Simulation summary

Compound, Space group, Case, experimental value, Theory, Remark, Result
YRu₃B₂, #191, -, -, DFT (PBE), -, net magnetic moment μ 0.00 μB/atom
MoCoAgCu, #216, -, -, DFT (r2SCAN), -, electronic density of states near the Fermi level (within about 0.2 eV) 0.649 states/eV per atom; Fermi velocity averaged over the Fermi surface 2.847 10⁵ m/s; spin polarization ratio near the Fermi energy -39.68 %; largest local spin magnetic moment μ_spin 1.688 Bohr magnetons; ħω_p (directional average) 3.374 eV; direction-averaged ρλ 13.79 10⁻¹⁶ Ω m²
La₂Th, #166, -, -, DFT (r2SCAN), -, ρ 7.94 g/cm^3; crystal binding energy relative to isolated atoms 4.59 eV atom⁻¹; electronic DOS g(E_F) 1.14 per eV per atom
lanthanum monosulphide, #194, -, -, DFT-LDA, doubtful, electronic density of states near the Fermi level (within about 0.2 eV) 0.683 states/eV per atom
CaNbVO6, P1, -, -, "r2SCAN, of the electrons alone", -, birefringence 0.287; refraction index 2.098
rock-salt barium monoselenide(001) slab, #225, t_film = 6.7 Å, "bulk BaSe (NaCl structure, Fm-3m): smallest direct gap 3.66 eV (2 K, at X)", PBE0@PBE, -, theoretical lowest direct bandgap 3.749 eV
HgIn2SeS3, P21/m, -, -, r2SCAN+rVV10, -, ΔE_f -0.59 eV atom⁻¹
CdGa4Sb4Te, Imm2, -, -, r2SCAN+rVV10, -, ΔE_f -0.24 eV atom⁻¹
Li2ZnAl, F-43m, -, -, DFT (PBE), -, ρ 2.94 g/cm^3; E_compound − E_competing phases -31 meV per atom; crystal binding energy relative to isolated atoms 2.17 eV atom⁻¹; electronic DOS g(E_F) 0.24 per eV per atom
ScHF, #166, -, -, vdW-DF-cx, -, E_exf per unit area 16.4 meV Å⁻²
Rb2MoO2F4, Ama2, -, -, DFT (r2SCAN), -, ρ 4.14 g/cm^3; E_compound − E_competing phases -64 meV per atom; crystal binding energy relative to isolated atoms 4.61 eV atom⁻¹
CaAgUCl₆, #174, -, -, r2SCAN+rVV10, -, ρ 4.88 g/cm^3; E_compound − E_competing phases 38 meV per atom; crystal binding energy relative to isolated atoms 4.27 eV atom⁻¹